Simulation summary

ScNiAl (Cmcm, No. 63) | r²SCAN | magnetic moment per formula unit 0.00 μB
CsBiTi2O6 (P4/mmm, No. 123) | GGA-PBE | total magnetic moment 0.00 μB/formula unit